rVV10 predicts that HfTi₂S₆ (space group P-31m) has a unit cell volume of 185.9 Å³ and a number of formula units Z of 1.
PET-OMAD-S (machine-learned potential) predicts that SnHgS₂ (space group R-3m) has a unit cell volume (hexagonal axes, 12 atoms) of 297.0 Å³.